Computed values

Compound	Symmetry	Theory	Result
ordered Ge0.25Sn0.625Si0.125	R3m, rhombohedral	PET-OMAD-S (machine-learned potential)	unit-cell volume (hexagonal axes) 710.8 Å³; number of atoms in the cell 24
Al4Co10NiPt	Imm2, orthorhombic	EAM (force field)	unit cell volume 396.6 Å³; number of formula units Z 2
CaCdO2	P4/mmm, tetragonal	MACE-MPA-0 (machine-learned potential)	conventional cell volume 58.53 Å³; number of atoms in the cell 4
O8Sn3Zn2	C2/m, monoclinic	HISS	cell volume 316.2 Å³; number of atoms in the cell 26
Hf4NbSe6TaTe6	P1, triclinic	rVV10	cell volume V 498.7 Å³; number of formula units Z 1
TiO2(B)	C2/m	r2SCAN+U+rVV10	conventional cell volume (24 atoms) 285.4 Å³; volume per atom 11.89 Å³
MoN2Si	P3m1, trigonal	OFR2	unit cell volume (4 atoms) 41.70 Å³
HgSe4Zn3	Cm, monoclinic	Stillinger-Weber (force field)	volume of the unit cell 384.0 Å³; number of formula units Z 2
CePdGa3	Cmcm	r2SCAN	volume of the unit cell (20 atoms) 386.6 Å³
HfZr3C2N2	Pmm2	PBEsol	volume of the conventional unit cell 97.39 Å³; number of formula units Z 1
Cd3O5Sr2	R3m, rhombohedral	HSE06	volume of the conventional unit cell (hexagonal axes) 507.0 Å³; number of formula units Z 3; volume per atom 16.90 Å³
CoLiO2	P4/mmm, tetragonal	rSCAN	unit cell volume 32.26 Å³; number of formula units Z 1
CdGa2Sb4Sn	Cm, monoclinic	PET-OMAD-S (machine-learned potential)	conventional cell volume 500.7 Å³; number of atoms in the cell 16; volume per atom 31.29 Å³
AsRh2Te3Y6	C2/m, monoclinic	r2SCAN+rVV10	cell volume 635.3 Å³; number of atoms in the cell 24; volume per atom 26.47 Å³
Au2Ca6ClN3	P-3m1, trigonal	r2SCAN	conventional cell volume (12 atoms) 237.0 Å³
Rb2KRhF6	Fm-3m	PBE	unit cell volume (40 atoms) 745.2 Å³
Ir2O3	R-3c	MACE-MPA-0 (machine-learned potential)	unit cell volume (hexagonal axes) 345.4 Å³; number of atoms in the cell 30
F8SiSr2	C2/m, monoclinic	PBEsol+D3	cell volume 305.2 Å³; number of formula units Z 2
AgBa2I2S2	I4/mmm, tetragonal	r2SCAN+rVV10	unit cell volume (14 atoms) 441.1 Å³
C3Ge2Pb3Sn2	P3m1, trigonal	PBE	volume of the conventional unit cell (10 atoms) 226.0 Å³
B6Ni5Pt	Cm, monoclinic	PET-OMat-S (machine-learned potential)	unit-cell volume (Z = 2) 224.5 Å³
Ag7Al8NaO16	P1, triclinic	r2SCANh	unit cell volume 403.8 Å³; number of atoms in the cell 32; volume per atom 12.62 Å³
Fe7Al8	C2/m	r2SCAN	volume of the unit cell (30 atoms) 385.5 Å³; volume per atom 12.85 Å³
CN3Ti4	Cmmm, orthorhombic	r2SCAN	unit cell volume (16 atoms) 154.8 Å³; volume per atom 9.677 Å³